formula; symmetry; theory; result
CoNiIr3In2; P63/mmc; DFT (r2SCAN); cell volume V (14 atoms) 233.1 Å³
cubic Re2NbSb; Fm-3m; r2SCAN+rVV10; "cell volume V (Z = 4) 261.8 Å³; volume per atom 16.36 Å³"
rhombohedral PtV4; R-3m; hybrid DFT (HSE06); "cell volume V (hexagonal axes) 199.3 Å³; number of formula units Z 3"
tetragonal MoLi5NAs2; P4/mmm; MACE-MPA-0 (machine-learned potential); "cell volume V 125.2 Å³; number of formula units Z 1; volume per atom 13.91 Å³"
tetragonal Co2Fe3; P4/mmm; DFT (r2SCAN); cell volume V (10 atoms) 114.5 Å³
Al5BAs6; P3m1; MACE-MPA-0 (machine-learned potential); "cell volume V 265.0 Å³; number of formula units Z 1"
cubic YOF; F-43m; B1WC; "cell volume V (12 atoms) 151.6 Å³; volume per atom 12.64 Å³"
K6HfTi2O9; Amm2; DFT (r2SCAN); "cell volume V (72 atoms) 1184 Å³; volume per atom 16.45 Å³"
CaRuGa2; P4/mmm; SOGGA11; "cell volume V 75.27 Å³; number of atoms in the cell 4; volume per atom 18.82 Å³"
tetragonal NbCuAg2Te4; P-42m; PET-OMAD-S (machine-learned potential); "cell volume V 233.4 Å³; number of atoms in the cell 8"
hexagonal V2Ti; P63/mmc; r2SCAN+D3(BJ); "cell volume V 172.7 Å³; number of formula units Z 4"
triclinic Al5Au4; P-1; BEEF-vdW; "cell volume V 154.1 Å³; number of formula units Z 1"
ilmenite-type LiNbO3; R-3; DFT (PBE); "cell volume V (hexagonal axes, Z = 6) 343.2 Å³; volume per atom 11.44 Å³"
tetragonal ZnHf2; I4/mmm; DFT (r2SCAN); "cell volume V (Z = 2) 117.1 Å³; volume per atom 19.52 Å³"
cubic Co; Fm-3m; EAM (force field); "cell volume V 44.69 Å³; number of atoms in the cell 4"
1T-HfSe2; P-3m1; r2SCAN+rVV10; "cell volume V 75.58 Å³; number of atoms in the cell 3"
Sr2ZnN2; I4/mmm; optB88-vdW; "cell volume V (Z = 2) 190.7 Å³; volume per atom 19.07 Å³"
rhombohedral VCu3S3Se; R3m; DFT (r2SCAN); "cell volume V (hexagonal axes, Z = 3) 479.3 Å³; volume per atom 19.97 Å³"
TaMo4W; Amm2; DFT (PBEsol); cell volume V (12 atoms) 188.5 Å³
trigonal ZrHf2C3; P-3m1; DFT (PBE); "cell volume V 76.29 Å³; number of atoms in the cell 6; volume per atom 12.72 Å³"
rhombohedral GeBi6Te10; R-3m; PET-MAD-S 1.6+D3(BJ) (machine-learned potential); "cell volume V (hexagonal axes) 1731 Å³; number of formula units Z 3"
hexagonal CoSe; P63/mmc; DFT (r2SCAN); "cell volume V (Z = 2) 57.54 Å³; volume per atom 14.38 Å³"
trigonal CoB2N2; P3m1; DFT (r2SCAN); cell volume V (15 atoms) 105.5 Å³
rhombohedral Ni9YLa2; R-3m; DFT (r2SCAN); "cell volume V (hexagonal axes) 528.1 Å³; number of atoms in the cell 36"